Computed values

We ran r2SCAN on InTaSe2 (space group P-6m2, hexagonal) and found that its imaginary part of the interband dielectric function at 3 eV is 13 and its imaginary part of the interband dielectric function at 5 eV is 13.
We ran r2SCAN on CaPd5Au7 (space group Imm2, orthorhombic) and found that its imaginary part of the interband dielectric function at 0.5 eV is 105, its imaginary part of the interband dielectric function at 0.75 eV is 48, its imaginary part of the interband dielectric function at 1 eV is 27, its imaginary part of the interband dielectric function at 1.25 eV is 20, its imaginary part of the interband dielectric function at 1.5 eV is 17 and its imaginary part of the interband dielectric function at 2 eV is 14.
When NiAu6Zn12 (space group R-3m, rhombohedral) is calculated with r2SCAN, the imaginary part of the interband dielectric function at 3 eV is 10 and the imaginary part of the interband dielectric function at 5 eV is 4.1.
When ZrTaTe4 (space group P-3m1, trigonal) is calculated with r2SCAN+rVV10, the imaginary part of the interband dielectric function at 0.5 eV is 20, the imaginary part of the interband dielectric function at 0.75 eV is 18, the imaginary part of the interband dielectric function at 1 eV is 24, the imaginary part of the interband dielectric function at 1.25 eV is 18, the imaginary part of the interband dielectric function at 1.5 eV is 9.5 and the imaginary part of the interband dielectric function at 2 eV is 6.4.